ordered MgSe₀.₅S₀.₅ [R3̄m, no. 166], V_{S} center by DD-RSH-CAM -> (+/2+) defect level above the top of the valence band 2.09 eV, (+/2+) defect level below the bottom of the conduction band 1.32 eV, (0/+) defect level above the top of the valence band 2.34 eV, (0/+) defect level below the bottom of the conduction band 1.06 eV
cubic zirconium(IV) nitride, Si_{N} center by r2SCAN with HSE06 band edges (remark: further charges may be stable) -> (+/3+) defect level above the top of the valence band 1.05 eV, (+/3+) defect level below the bottom of the conduction band 0.51 eV, (−/+) defect level above the top of the valence band 1.35 eV, (−/+) defect level below the bottom of the conduction band 0.21 eV
Ca6Bi2AsP [P21/c], O on As's site by HSE06 -> (0/+) defect level above the top of the valence band 1.37 eV, (0/+) defect level below the bottom of the conduction band 0.00 eV
ordered Mg₀.₂₅Zn₀.₇₅S [I4̄2m, no. 121], Zn_{S} center by DD-RSH-CAM -> (+/2+) defect level above the top of the valence band 2.62 eV, (+/2+) defect level below the bottom of the conduction band 1.79 eV, (0/+) defect level above the top of the valence band 2.75 eV, (0/+) defect level below the bottom of the conduction band 1.66 eV, (−/0) defect level above the top of the valence band 3.78 eV, (−/0) defect level below the bottom of the conduction band 0.63 eV
Nb₂O₂(SO₄)₃ [Pna2₁, no. 33], V_{O} center, site 4a at 0.12 0.65 0.23 by DD-RSH-CAM -> (+/2+) defect level above the top of the valence band 3.10 eV, (+/2+) defect level below the bottom of the conduction band 3.99 eV, (0/+) defect level above the top of the valence band 4.56 eV, (0/+) defect level below the bottom of the conduction band 2.52 eV
corundum (alumina), (Hᵢ–V_{O}) defect complex by PBE0 (remark: the atom fills the vacancy) -> (+/3+) defect level above the top of the valence band 2.39 eV, (−/+) defect level above the top of the valence band 7.35 eV
LaBi₃Te₆ [P2₁/m, no. 11], Teᵢ center by r2SCAN+rVV10 with HSE06 band edges -> (0/2+) defect level above the top of the valence band 0.33 eV, (0/2+) defect level below the bottom of the conduction band 0.80 eV
MgZn₂Se₃ [Cc, no. 9], N_{Se} center, site 4a at 0.37 0.41 0.12 by r2SCAN with HSE06 band edges (remark: further charges may be stable) -> (−/0) defect level above the top of the valence band 0.36 eV, (−/0) defect level below the bottom of the conduction band 2.42 eV